{"compound": "manganese arsenide (Mn₃As)", "space_group": "Cmcm, orthorhombic", "system": "(001) face, Mn₃As-terminated, with Mn₃As beneath", "method": "r2SCAN", "work function Φ [eV]": 4.36}
{"compound": "zirconium gallium carbide (Zr₂GaC)", "space_group": "R-3m, rhombohedral", "system": "(11-20) face, 6.6 Å film", "method": "r2SCAN", "work function Φ [eV]": 3.05}
{"compound": "Y-Cu-Ga compound YCuGa₂", "space_group": "R-3m, rhombohedral", "method": "r2SCAN", "average net Bader charge per Y atom [e]": 1.66, "average net Bader charge per Cu atom [e]": -0.47, "average net Bader charge per Ga atom [e]": -0.60}
{"compound": "SrWₓCr₁₋ₓO₄ (x = 0.75)", "space_group": "I4₁/a, tetragonal", "system": "randomly mixed alloy", "method": "r2SCAN", "mixing energy [meV atom⁻¹]": 4.1, "interaction parameter of mixing Ω_mix [eV per shared site]": 0.131, "volumetric mass density [g/cc]": 5.77, "volume in excess of the Vegard's law prediction [%]": 0.3}
{"compound": "Hf-Mn-Rh-Ir compound HfMnRhIr", "space_group": "P-42m, tetragonal", "method": "r2SCAN", "net spin moment [μB per atom]": 1.26}
{"compound": "C₅FeSe₅", "space_group": "C2/c, monoclinic", "method": "rVV10", "average volume per atom [Å3/atom]": 24.3}
{"compound": "FeSi₂(010) with an AcBr₃(10-10) overlayer", "method": "r²SCAN+rVV10", "work of separation W_sep [J/m²]": 0.37, "shortest film–substrate distance [Å]": 2.59, "interfacial dipole energy [eV]": 0.02}
{"compound": "popovite (Cu₅O₂(AsO₄)₂)", "method": "r2SCAN", "calculated bandgap [eV]": 0.76}
{"compound": "diamond-cubic Ge", "space_group": "Fd-3m, cubic", "system": "on the r2SCAN structure", "method": "DD-RSH-CAM with spin-orbit coupling", "calculated bandgap [eV]": 0.59}
{"compound": "La-Rh-Cu compound La₃RhCu", "space_group": "P2₁/c, monoclinic", "method": "r2SCAN", "calculated bandgap [eV]": 0.00}
{"compound": "eta-TiNi3", "space_group": "P63/mmc", "method": "r2SCAN", "axial strain εa (%) at a volume strain of 1%": 0.34, "percent change in lattice parameter c per 1% change in volume": 0.32}
{"compound": "MgGa₂Te₂Se₂", "space_group": "P1, triclinic", "system": "at 600 K", "method": "r²SCAN+rVV10", "lattice heat conductivity [W/(m K)]": 2.5, "lattice contribution to thermal conductivity in the isotopically pure limit [W/(m K)]": 2.5, "lattice thermal conductivity κL for 100 nm grains [W/(m K)]": 1.6, "lattice heat diffusivity [mm²/s]": 1.7, "volumetric heat capacity at constant volume [MJ/(m³ K)]": 1.43, "heat-capacity-weighted phonon–phonon linewidth in per cent of frequency": 2.2}
{"compound": "orthorhombic MgSiN₂", "system": "Hᵢ", "method": "HSE06", "transition level (+/-) above Ev [eV]": 3.36, "transition level (+/-) below Ec [eV]": 2.17}
{"compound": "Ba₂OTe", "space_group": "P4/nmm, tetragonal", "system": "V_Ba, site 2a at 0.75 0.25 0, in the growth that favours it most", "method": "r²SCAN+rVV10 with HSE06 band edges", "remark": "further charges may be stable", "E_form (EF at midgap) [eV]": 1.37}
{"compound": "ordered Zr₀.₅Ti₀.₅O₂", "space_group": "I-4m2, tetragonal", "method": "r2SCAN", "formation energy from the elements [eV/atom]": -3.53, "measured": "ZrTiO4 (Pbcn): formation enthalpy -2024.1 kJ/mol (298 K)"}
{"compound": "ordered Al₀.₈Ga₀.₂N", "space_group": "Immm, orthorhombic", "system": "-1.2% biaxial strain in the (001) plane", "method": "PET-OMAD-S+D3(BJ) (machine-learned potential)", "strain energy per atom [meV atom⁻¹]": 4.893, "average in-plane normal stress (+ tensile, − compressive) [GPa]": -8.030}
{"compound": "magnesium zinc telluride (MgZn₂Te₃)", "space_group": "P3m1, trigonal", "method": "PET-OMAD-S (machine-learned potential)", "mean phonon thermal conductivity κph at a temperature of 300 K [W/(m K)]": 10.28, "lattice thermal conductivity perpendicular to the c axis at 300 K [W/(m K)]": 10.63, "c-axis lattice thermal conductivity at 300 K [W/(m K)]": 9.561, "mean κ_lat of the monoisotopic crystal at T = 300 K [W/(m K)]": 10.57}
{"compound": "hafnium chromium boride (Hf₂CrB₆)", "space_group": "P6/mmm, hexagonal", "method": "r2SCAN", "ε2^inter(0.5 eV)": 55, "ε2^inter(0.75 eV)": 49, "ε2^inter(1 eV)": 34, "ε2^inter(1.25 eV)": 26, "ε2^inter(1.5 eV)": 19, "ε2^inter(2 eV)": 15}
{"compound": "strontium oxide (SrO₂)", "space_group": "Pnma, orthorhombic", "system": "Hᵢ", "method": "r²SCAN with HSE06 band edges", "remark": "further charges may be stable", "ZPL energy for electron capture by the 0 charge state [eV]": 2.74, "relaxation energy E_rel (electron capture, initial charge 0) [eV]": 1.32, "mean phonon energy of the q → q − 1 electron-capture transition with q = 0 [meV]": 99, "lower bound on the Huang–Rhys factor S for electron capture in charge state 0": 13.3, "classical barrier for nonradiative electron capture in the 0 charge state [eV]": 0.38, "emission maximum assuming radiative electron capture by a center of charge 0 [eV]": 1.42}
{"compound": "ordered AgGaSe₀.₅S₁.₅", "space_group": "C2, monoclinic", "method": "r2SCAN", "remark": "signs depend on the cell's orientation", "electro-optic coefficient r32 [pm/V]": -2.83, "electro-optic coefficient r43 [pm/V]": -2.59, "electro-optic coefficient r12 [pm/V]": 2.38, "electro-optic coefficient r52 [pm/V]": -2.04, "electro-optic coefficient r61 [pm/V]": 2.04, "electro-optic coefficient r41 [pm/V]": -1.98}
{"compound": "Sr₂Ta₂O₅N", "space_group": "P4/mmm, tetragonal", "method": "r2SCAN", "average volume per atom [Å3/atom]": 13.1}
{"compound": "marcasite-type RuAs2", "space_group": "Pnnm", "system": "(010) surface, ending in As over Ru", "method": "r2SCAN", "E − E_VBM of occupied surface states [eV]": 0.33, "mean in-plane tensile surface stress [N/m]": 0.7}
{"compound": "praseodymium ruthenium silicide (PrRu₂Si₂)", "space_group": "I4/mmm, tetragonal", "method": "r2SCAN", "unscreened plasma energy of the conduction electrons [eV]": 4.64, "smallest eigenvalue of the unscreened plasma frequency tensor [eV]": 3.91, "lowest plasmon excitation energy [eV]": 16.32, "solar absorptance at zero transmittance [%]": 49, "daylight transmission at 10 nm thickness [%]": 30, "hyperbolic bandwidth [eV]": 0.00}
{"compound": "Sc-Ag-Ga compound ScAgGa", "space_group": "Cmcm, orthorhombic", "method": "optPBE-vdW", "average volume per atom [Å3/atom]": 18.9}